Calculated properties

We ran GGA-PBEsol on rhombohedral Fe₂Sc₃InS₈ (R-3m) (remark: doubtful: it includes the strain energy of another functional's geometry) and found that its energy of mixing ΔE_mix (reference states: FeIn₂S₄ and FeSc₂S₄, both in space group Fd-3m) is 14.88 meV/atom.